When tetragonal Pt15NiMg4 (P4/mmm) is calculated with r²SCAN, the unit cell volume is 299.6 Å³ and the number of formula units Z is 1.
When Ta8Ag (I4/mmm) is calculated with r²SCAN, the cell volume (Z = 2) is 323.1 Å³.
We ran MACE-MPA-0 (machine-learned potential) on scheelite-type WPbO4 (I4_1/a) and found that its volume of the unit cell is 381.2 Å³, its number of formula units Z is 4 and its volume per atom is 15.88 Å³.
When trigonal W6Hf7O30 (P3) is calculated with DFT-LDA, the unit cell volume (43 atoms) is 576.9 Å³.
When cubic CaSO4 (F-43m) is calculated with GGA-PBE, the cell volume is 617.4 Å³ and the number of atoms in the cell is 24.
When Ni2TiTe2 (P-3m1) is calculated with GGA-PBEsol, the cell volume (5 atoms) is 99.55 Å³.
When tetragonal Sn7In (I-42m) is calculated with GGA-PBEsol, the cell volume V is 428.7 Å³ and the number of formula units Z is 2.
We ran HSE on orthorhombic ZnZr2N (Cmcm) and found that its volume of the unit cell (16 atoms) is 249.9 Å³ and its volume per atom is 15.62 Å³.
When orthorhombic Ga2Zr (Cmmm) is calculated with GGA-PBEsol, the cell volume V (Z = 4) is 207.9 Å³.
When monoclinic RuLa4Cl5 (C2/m) is calculated with r2SCAN+rVV10, the unit cell volume is 583.4 Å³ and the number of formula units Z is 2.
We ran r²SCAN on PoO3 (R-3c) and found that its unit-cell volume (hexagonal axes) is 325.4 Å³ and its number of atoms in the cell is 24.
When rock-salt SnTe (Fm-3m) is calculated with GGA-PBEsol, the unit-cell volume is 247.4 Å³ and the number of atoms in the cell is 8.